First-principles data

## Ba$_4$Sb$_2$O [I4mm]
r2SCAN meta-GGA results
powder d$_{eff}$: 19.7 pm/V
d$_{max}$ for E(2ω) ∥ E(ω): 39.9 pm/V
Miller δ: 0.059 pm/V